1. FeB-type ZrSi: DFT-PBEsol volume of the unit cell (8 atoms) 138.5 Å³, volume per atom 17.31 Å³
2. Li2CaOsO6 in P21/c: DFT-r2SCAN cell volume V (20 atoms) 220.8 Å³
3. MnRb3Cl5 in I4/mcm: DFT-r2SCAN unit cell volume 1120 Å³, number of formula units Z 4
4. HfMo5 in P4/mmm: DFT-HSE06 cell volume V 97.63 Å³, number of atoms in the cell 6